Calculations on Sr2TiSnO6 in #123 with LDA+U yield a unit cell volume (10 atoms) of 124.6 Å³.